| crystal | space group | case | observed | method | remark | result |
|---|---|---|---|---|---|---|
| Ti8C3N | P6_3mc | - | - | DFT-r2SCAN | - | imaginary part of the interband dielectric function at 0.5 eV 68; imaginary part of the interband dielectric function at 0.75 eV 49; imaginary part of the interband dielectric function at 1 eV 31; imaginary part of the interband dielectric function at 1.25 eV 32; imaginary part of the interband dielectric function at 1.5 eV 25; imaginary part of the interband dielectric function at 2 eV 15 |
| Y5NiPb3 | P63/mcm | - | - | DFT-r2SCAN | - | unscreened free-carrier plasma energy ħω_p 2.11 eV; minimum unscreened plasma energy over polarizations 1.63 eV; first (lowest) plasmon energy 13.44 eV; solar-weighted absorptance of an optically thick sample 49 %; luminous transmittance of a 10 nm thick film 27 %; hyperbolic bandwidth 0.00 eV |
| AgCd2GaSe2S2 | Cm | hydrogen interstitial (H_i) | - | a hydrogen-like model (on r²SCAN+rVV10's band mass) | a hydrogen-like estimate | min(E_T − E_V, E_C − E_T) for the deepest defect level 0.02 eV; position of the defect's donor level below E_CBM 0.02 eV |
| ordered Ga0.75Al0.25As0.25Sb0.75 | P3m1 | - | - | DFT-HSE06 | - | N(E) within ~0.2 eV of E_F 0.018 states/eV per atom |
| Ba3Mn2PuO9 | P-3m1 | - | - | DFT-HSE06 | - | largest magnitude of the magnetisation integrated over one Mn-centred atomic sphere 3.49 Bohr magnetons; largest magnitude of the magnetisation integrated over one Pu-centred atomic sphere 2.52 Bohr magnetons; largest magnitude of the magnetisation integrated over one O-centred atomic sphere 0.11 Bohr magnetons |
| AcMgZn2In | I-4m2 | - | - | DFT-r2SCAN | - | 5s orbital population per In atom (occupied states) 1.4; normalized first moment of the occupied In 5s projected density of states about E_F -5.61 eV; 5p orbital population per In atom (occupied states) 3.1; normalized first moment of the occupied In 5p projected density of states about E_F -2.24 eV |
| Sc2SeS2 | Fddd | - | - | r²SCAN+rVV10 | - | magnetic moment 0.0 Bohr magnetons per atom |
| (Y0.625La0.375)2O3 | Ia-3 | statistically disordered mixed crystal | - | DFT-HSE06 | - | computed electronic band gap E_g with SOC included 5.22 eV; computed direct band gap 5.38 eV; computed band gap bowing parameter 0.82 eV |
| HfAu | P4/nmm | - | - | DFT-HSE06 | - | V/N 19 Å³ per atom |
| ordered Hf1.5Zr0.5Co | Fmm2 | - | - | DFT-r2SCAN | - | 5d orbital population per Hf atom (occupied states) 3.1; normalized first moment of the occupied Hf 5d projected density of states about E_F -1.89 eV; 4d orbital population per Zr atom (occupied states) 3.1; normalized first moment of the occupied Zr 4d projected density of states about E_F -1.87 eV; 3d orbital population per Co atom (occupied states) 7.8; normalized first moment of the occupied Co 3d projected density of states about E_F -2.16 eV |
| AgSnO(PO4) | C2/c | (110) facet, Ag termination above O and OP | - | DFT-r2SCAN | - | surface energy γ 0.9 J/m² |
| LaAcCuS4 | P2_1/m | - | - | DFT-r2SCAN | - | imaginary part of the interband dielectric function at 3 eV 2.9; imaginary part of the interband dielectric function at 5 eV 7.6 |
| Al72PO72N23 | P3m1 | - | - | DFT-r2SCAN | - | V/N 9 Å³ per atom |
| ordered K0.5Rb1.5ZnSe2 | Cm | - | - | r²SCAN0+SOC | - | formation energy referenced to the Ibam phases of K2ZnSe2 and Rb2ZnSe2 2.776 meV per atom |
| hexagonal La2O3 | P-3m1 | N on O's site | - | DFT-HSE06 | N_O(+4) may not be converged; N_O(+3) may not be converged | metastable trap level E_t − E_v (+4/+3) 1.72 eV; metastable trap depth E_c − E_t (+4/+3) 3.58 eV |
| CoRuAsO6 | P-31c | - | - | r²SCAN+U | - | electric field gradient (EFG) V_zz at oxygen nuclei -9.11 ×10²¹ V/m²; quadrupole asymmetry parameter for oxygen 0.56; size of the O NMR quadrupolar coupling C_Q 5.64 MHz; highest nuclear quadrupole resonance frequency of oxygen 1.60 MHz |
| SiSe2 | I4/mcm | - | - | r²SCAN+rVV10 | - | density-of-states mass of conduction electrons 0.58 mₑ; conduction band effective density of states N_c at 300 K 1.1e+19 cm^-3; ΔE to next CB 1.56 eV; m_h* 1.5 mₑ; m_h* (DOS) 1.5 mₑ; effective density of states at the valence band edge at 300 K 4.7e+19 cm^-3 |
| Cmcm SrSn(010) on Fm-3m Na2S(111) | - | - | - | r²SCAN+rVV10 | this method failed a lab check: work of separation | ideal work of separation 0.38 J/m² |
| Y2CuZn4Ga3 | P-4m2 | +1% biaxial strain in the (100) plane | - | DFT-HSE06 | - | computed band gap 0.0 eV |
| melilite-type Sr2MgGe2O7 | - | Ge(3d5/2) photoemission peak | - | DFT-HSE06 | - | core-level binding energy referenced to the VBM 27.88 eV |
| RbNbOBr4 | C2 | - | - | DFT-HSE06 | - | computed single-layer band gap 2.88 eV |
| ScMgRhIn3 | Pmma | - | - | DFT-r2SCAN | - | V/N 21 Å³ per atom |
| 3R-CuGaO2 | - | - | density 6.034 g/cm³ (X-ray) | r²SCAN+U | - | ρ 6.28 g/cm^3; energy relative to competing phases -27 meV per atom |
| Sc2RuCo | Fm-3m | (110) facet, 6.6 Å film | - | DFT-HSE06 | - | computed band gap 0.0 eV |
| CuAl4 | I4/m | - | - | DFT-r2SCAN | - | bulk modulus K 103 GPa |
| K2Cu2USe4 | C2/m | - | - | r²SCAN+rVV10 | - | density-of-states mass of conduction electrons 8.0 mₑ; conduction band effective density of states N_c at 300 K 5.6e+20 cm^-3; gap to the next-higher conduction band in the same spin channel 0.17 eV; m_h* 1.6 mₑ; m_h* (DOS) 4.0 mₑ; effective density of states at the valence band edge at 300 K 2e+20 cm^-3 |
| interface between thallium (0001) and baddeleyite-structured hafnium oxide (111) | - | - | - | r²SCAN+rVV10 | - | equilibrium interfacial distance d_0 2.41 Å |
| TaVMn4 | F-43m | - | - | DFT-r2SCAN | - | highest spin moment in any atom-centred sphere 2.48 Bohr magnetons |
| CuBSe2 (101) (I-42d)/aluminum phosphide (110) (F-43m) interface | - | - | - | r²SCAN+rVV10 with HSE06 band edges | - | valence-band offset (CuBSe2 minus AlP) 0.94 eV; conduction-band offset (CuBSe2 minus AlP) 1.02 eV |
| Sc2InGaO6 | P-3m1 | -3% uniaxial strain along [0001], other dimensions held | - | DFT-PBEsol | without LO-TO splitting | highest-frequency Γ mode without LO–TO splitting 678 cm-1 |
| MgVRhIr | P4mm | - | - | DFT-r2SCAN | - | Curie point T_c 159 K; T_MF 365 K; Curie–Weiss θ 365 K; spin-wave bandwidth 371 meV |
| ZnCrP2O7 | P-1 | - | - | r²SCAN+U | - | T_MF 20 K; Curie–Weiss θ -8.4 K |